monoclinic HgCu2GeTeS3 (Cm) by r2SCAN -> volume of the conventional unit cell 350.7 Å³, number of atoms in the cell 16
WC-type ZrSe by r²SCAN+D3(BJ)-ATM -> unit cell volume 39.78 Å³, number of atoms in the cell 2
monoclinic Al6GaSb3As4 (C2/m) by PET-MAD-S 1.6 (machine-learned potential) -> unit cell volume 578.2 Å³, number of atoms in the cell 28
rhombohedral IrPt3NaCs2Te6 (R-3m) by r²SCAN+rVV10 -> cell volume (hexagonal axes) 1184 Å³, number of formula units Z 3
orthorhombic Ir2Y2Si (Immm) by r2SCAN -> unit cell volume 197.0 Å³, number of atoms in the cell 10, volume per atom 19.70 Å³
cubic Zn2RhLi (Fm-3m) by r2SCAN -> unit cell volume 211.5 Å³, number of formula units Z 4
rhombohedral Sr3GeSe3S (R3m) by r²SCAN+rVV10 -> volume of the conventional unit cell (hexagonal axes) 689.0 Å³, number of formula units Z 3
tetragonal Ni2RhW (P4/mmm) by MACE-MPA-0 (machine-learned potential) -> conventional cell volume (Z = 1) 51.72 Å³
trigonal Al3As2Se (P-3m1) by r2SCAN -> unit-cell volume (Z = 1) 112.2 Å³
orthorhombic CuY2As (Amm2) by r2SCAN -> unit cell volume 176.2 Å³, number of atoms in the cell 8
rhombohedral Ba2NH (R-3m) by vdW-DF2 -> volume of the unit cell (hexagonal axes) 310.6 Å³, number of atoms in the cell 12
HfNiPtZn (I-4m2) by r2SCAN -> unit cell volume 118.6 Å³, number of atoms in the cell 8, volume per atom 14.83 Å³